DFT results

TiCuAu$_{8}$ intermetallic (C2/m)
functional: PBEsol+DMFT
Sommerfeld coefficient: 12.57 mJ/(mol K²)